{"compound": "Cd3SSe2", "space_group": "Cm, no. 8", "method": "Stillinger-Weber (force field)", "volume of the unit cell (12 atoms) [Å³]": 320.5, "volume per atom [Å³]": 26.71}
{"compound": "BeK2O2", "space_group": "I4/mmm, no. 139", "method": "MACE-MPA-0 (machine-learned potential)", "volume of the unit cell [Å³]": 186.5, "number of formula units Z": 2}
{"compound": "Ba2BrN2", "space_group": "C2/c, no. 15", "method": "r²SCAN", "volume of the unit cell (Z = 4) [Å³]": 500.5}
{"compound": "CdHg2Se3", "space_group": "Cmc21, no. 36", "method": "MACE-MPA-0+D3(BJ) (machine-learned potential)", "volume of the unit cell [Å³]": 707.0, "number of formula units Z": 4, "volume per atom [Å³]": 29.46}